EuBe3Al2O7 (P1); DFT-r2SCAN; net magnetic moment 7.00 μB/formula unit
monoclinic cadmium beryllium sulfide Cd3BeS4 (#6); r2SCANh; magnetic moment per formula unit 0.00 μB
hexagonal Tl2IBr (#194); r2SCAN+rVV10; magnetic moment per formula unit 0.00 μB
tetragonal CdTl2GeTe4 (#121); HSEsol; net magnetic moment 0.00 μB per formula unit
Mg2NiW2TeO12 (P2/c); DFT-HSE06; total moment μ_tot 0.00 μB per formula unit
trigonal VWS3Se (#156); PBE+D3(BJ) (remark: another spin order may be lower); total magnetic moment per formula unit 0.75 μB
monoclinic sodium yttrium chloride NaYCl4 (#13); r2SCANh; net magnetisation per formula unit 0.00 μ_B
wurtsalt ZrZnN2; r2SCANh; magnetic moment 0.00 μB per formula unit
monoclinic magnesium tantalum nitride Mg2TaN3 (#12); DFT-r2SCAN; net magnetic moment 0.00 μB/formula unit
monoclinic cesium rubidium manganese oxide Cs3Rb5MnO6 (#9); PBE+U (remark: another spin order may be lower); net magnetic moment 3.0 μB/formula unit
orthorhombic scandium fluoride (#17); DFT-r2SCAN; total spin moment 0.00 μB per formula unit
triclinic RhPtSI5 (#2); r2SCAN+rVV10; net moment 0.00 μB/formula unit
tetragonal cerium lutetium potassium fluoride CeLuK2F8 (#123); DFT-PBEsol (remark: another spin order may be lower); net moment 1.00 μB/formula unit
monoclinic potassium dithioferrate (#15); DFT-r2SCAN; magnetic moment 0.00 μB/formula unit
hexagonal lutetium iridium arsenide LuIrAs (#189); DFT-r2SCAN; net magnetic moment 0.00 μB/formula unit
rhombohedral Ca3S2Br2 (#166); vdW-DF-cx; magnetic moment per formula unit 0.00 μB
Cu6TaNbSe8 (P-4m2); DFT-r2SCAN; net magnetisation per formula unit 0.00 μ_B
Y2CoSnO6 (P21/c); HSE06+D3; magnetic moment per formula unit 0.00 μB
hexagonal intermetallic RbSrBi (#194); r2SCAN+rVV10; magnetic moment 0.00 μB/formula unit
quicklime; PBE0; magnetic moment 0.00 μB per formula unit
rhombohedral potassium cyanate (#160); DFT-r2SCAN; net moment per formula unit 0.00 μB
monoclinic Cu3Te2O6Cl2 (#12); r2SCAN+rVV10; net moment per formula unit 0.00 μB
Fe4Co5 (I4/mmm); EV93; magnetic moment 19.72 μB/formula unit
tetragonal lithium chromium fluoride Li3CrF6 (#118); PBE+U; magnetic moment 3.0 μB/formula unit
monoclinic gold scandium chromium sulfide Au2ScCrS4 (#15); DFT-r2SCAN; magnetic moment 0.00 μB per formula unit
tetragonal intermetallic MnIr2Ga (#123); DFT-HSE06 (remark: other calculations of this phase find no net moment); total spin moment per formula unit 4.41 μB
triclinic MgYLa2SiN5 (#2); r2SCAN+rVV10; magnetic moment 0.00 μB per formula unit
NaMnO2 (P-1); DFT-r2SCAN; total magnetic moment per formula unit 0.00 μB
trigonal cobalt(II) fluorosulfate (#147); DFT-r2SCAN; net moment per formula unit 3.00 μB
D019 MoCo3 (P63/mmc); DFT-PBEsol (remark: other calculations of this phase find no net moment); total spin moment 0.61 μB/formula unit
tetragonal MnTl2GeTe4 (#121); WC; net magnetisation per formula unit 0.00 μ_B
tetragonal intermetallic TaCo3 (#139); DFT-r2SCAN; total spin moment 2.96 μB per formula unit